Formula & Symmetry & Case & Theory & Remark & Result \\
\hline
GaCa3Sb3 & Pnma, #62 & - & r2SCAN+rVV10 & - & mean atoms-in-molecules (AIM) basin volume for Ca 15.2 Å³; mean atoms-in-molecules (AIM) basin volume for Ga 20.1 Å³; mean atoms-in-molecules (AIM) basin volume for Sb 46.1 Å³ \\
Cr(110) on Ti2N(101) (anti-rutile structure) & - & - & r2SCAN+rVV10 & - & work of interfacial separation per unit area 3.21 J m-2; work of adhesion (limited to the metal's work of cohesion) 3.21 J m-2; Young's contact angle 89 deg; interfacial spacing d 1.96 Å \\
In5Ir2 & C2/c, #15 & (001) facet, t_film = 7.6 Å & LDA & - & calculated E_gap 0.00 eV \\
ErNiGe & Pnma & - & r2SCAN & - & lowest antisite pair formation energy 1.81 eV \\
Ru2CoBa3O9 & Cmcm, #63 & - & r2SCAN+U & - & F_vib(50 K) 56 meV per atom; F_vib(100 K) 53 meV per atom; F_vib(200 K) 41 meV per atom; F_vib(298 K) 21 meV per atom; F_vib(600 K) -80 meV per atom; F_vib(1000 K) -271 meV per atom \\
Cu4Au3Rh & C2/m, #12 & (100) facet, t_film = 10.0 Å & PBEsol & - & calculated E_gap 0.00 eV \\
Rb2InScS4 & P-3m1 & - & optB86b-vdW & - & volume 24.5 Å3/atom \\
Co7Cu5 & P3m1, #156 & - & BLYP & - & net magnetic moment μ 0.88 μB/atom \\
GaMnNi2 & I4/mmm, #139 & - & r2SCAN & - & EFG tensor eigenvalue Vzz for Ni -1.98 ×10²¹ V/m²; Ni quadrupolar asymmetry parameter ηQ 0.00; magnitude of e²qQ/h at the Ni site 7.76 MHz; highest nuclear quadrupole resonance frequency of nickel 3.88 MHz; EFG tensor eigenvalue Vzz for Mn -0.23 ×10²¹ V/m²; Mn quadrupolar asymmetry parameter ηQ 0.00 \\
ordered W0.5Mo0.5Se0.5S1.5 & P3m1, #156 & - & r2SCAN+rVV10 & - & B/G 1.43; compressional wave velocity 4.06 km/s; transverse speed of sound 2.45 km/s; average elastic wave velocity vm 2.71 km/s; Debye temperature 303 K; κL,min 0.71 W/(m K) \\
Nb4ZnLi2O12 & P1, #1 & - & DD-r2SCANH with spin-orbit coupling & - & calculated E_gap 5.32 eV \\
ordered In0.4Ga0.4Al0.2As & I-4m2, #119 & (100) facet, t_film = 8.2 Å & vdW-DF3-opt1 & doubtful: it includes the strain energy of another functional's geometry & surface formation energy 0.70 J m-2 \\
RhSi2 & C2/m, #12 & Pt-on-Rh substitution (Pt_Rh), substituted fraction x = 1/12 & HSE06 & doubtful & mean density of states in a window of roughly ±0.4 eV centred on EF 0.180 states/eV per atom \\
Ca3As2F & C2/c, #15 & - & r2SCAN & - & EFG tensor eigenvalue Vzz for F 2.08 ×10²¹ V/m²; F quadrupolar asymmetry parameter ηQ 0.78 \\
ordered Al0.625In0.125Ga0.25Te0.25Se0.75 & Pm, #6 & - & PBE0 & doubtful: it includes the strain energy of another functional's geometry & enthalpy of mixing ΔH_mix from the R3m end members In3GaTeSe3 and Al3GaTeSe3 -0.954 meV per atom \\
CuPd9Mg2 & P4/mmm, #123 & - & r2SCAN & - & elastic stiffness constant C11 186 GPa; elastic stiffness constant C12 136 GPa; elastic stiffness constant C13 138 GPa; elastic stiffness constant C33 188 GPa; elastic stiffness constant C44 68.7 GPa; elastic stiffness constant C66 65.0 GPa \\